At the r2SCAN+rVV10 level, a-SnO2-Sb2O5 (molar ratio 98:2) (remark: a learned potential made the glass) shows a mean Born charge (O) of -2.09 e, a mean Born charge (Sb) of 4.69 e and a mean Born charge (Sn) of 4.20 e. According to r2SCAN+rVV10, cubic Na2Se (111)/rhombohedral Ga2O3 (0001) has a work of separation of 1.77 J/m², a shortest distance across of 2.31 Å and an interface dipole of -2.61 eV. According to r2SCAN meta-GGA, MgCuAu3 (C2/c) has a states at Fermi level with spin-orbit coupling of 0.28 per eV per atom. At the PET-OMat-S (machine-learned potential) level, Ti3Pt4 (I4/mmm) shows a lowest optical phonon at the zone centre (negative if imaginary) of 59.86 cm⁻¹. At the HSE06 hybrid DFT level, the Al_S defect in chalcopyrite copper aluminum disulfide shows a transition level above valence band (+2/+1) of 0.24 eV, a transition level below conduction band (+2/+1) of 2.92 eV, a transition level above valence band (+1/0) of 1.38 eV, a transition level below conduction band (+1/0) of 1.78 eV, a transition level above valence band (0/-1) of 2.27 eV and a transition level below conduction band (0/-1) of 0.89 eV. According to r2SCAN+rVV10 shifted to the HSE06 gap, PuOBr2 (Immm) has a refractive index at long wavelengths of 2.06, an electronic permittivity of 4.26, a refractive index at 589 nm of 2.18, a birefringence at long wavelengths of 0.306, a birefringence at 589 nm of 0.450 and an onset of direct absorption at 1 per μm of 2.80 eV. According to r2SCAN meta-GGA, Y3InO6 (Cmc21) (remark: signs depend on the cell's orientation) has a piezoelectric stress coefficient (e15) of 0.24 C/m², a piezoelectric stress coefficient (e24) of 0.57 C/m², a piezoelectric stress coefficient (e31) of -0.23 C/m², a piezoelectric stress coefficient (e32) of 1.27 C/m² and a piezoelectric stress coefficient (e33) of 0.37 C/m². According to r2SCAN meta-GGA, Sr2ZnGa (P21/m) has a formation energy of -0.34 eV/atom. According to r2SCAN meta-GGA, Sr2TcO4 (I4/mmm) (at 300 K) has a lattice thermal conductivity (a) of 6.2 W/(m K), a lattice thermal conductivity (b) of 6.2 W/(m K) and a lattice thermal conductivity (c) of 5.2 W/(m K). At the r2SCAN meta-GGA level, a dilute Pt dopant in MgAg2In (Fm-3m) (remark: it replaces Ag) shows a heat of solution at saturation of 0.23 eV and a change of volume of -4.4 Å³ per solute atom. At the r2SCAN meta-GGA level, YSc4InN6 (P-3m1) shows a formation energy of -1.77 eV/atom. At the r2SCAN meta-GGA level, the Sc5Si3/Si (111) interface, with In segregated at the interface shows an interface energy of 0.59 J/m². According to r2SCAN+rVV10, monoclinic NbAs2 (20-1)/cubic CdTe (100), coincidence cell 2 has a shortest distance across of 2.77 Å and an interface dipole of 0.349 eV. At the r2SCAN meta-GGA level, PaV3O6 (R3) shows a largest atomic moment of 1.90 μB, a magnetisation of 0.20 T and a lead of parallel spins over the best other order of -75 meV per magnetic atom. At the r2SCAN meta-GGA level, KHo2CuO4 (P-3m1) shows a density of 6.70 g/cm³ and an energy above competing phases of 31 meV/atom. At the MACE-MPA-0 (machine-learned potential) level, Cu2GaGe3 (P-4m2) shows a lowest optical phonon at the zone centre (negative if imaginary) of 35.22 cm⁻¹.